DFT results

Co2TaTe2 (Pnma) by r2SCAN+rVV10 => mass density 9.41 g/cm3, formation energy ΔEcp relative to the most competing phases 58 meV atom⁻¹, atomization energy per atom 4.92 eV/atom, total density of states (TDOS) at EF 0.42 per eV per atom
cubic Na6HSe2F (Fm-3m, cubic) by r2SCAN+rVV10 => mass density 2.95 g/cm3, formation energy ΔEcp relative to the most competing phases 12 meV atom⁻¹, atomization energy per atom 2.94 eV/atom